{"formula": "Fe3AlSiGe", "sg": "P4mm", "xc": "DFT (r2SCAN)", "calculated E_gap [eV]": 0.00}
{"formula": "LiVN2", "sg": "I-42d", "xc": "DFT (r2SCAN)", "calculated E_gap [eV]": 1.64}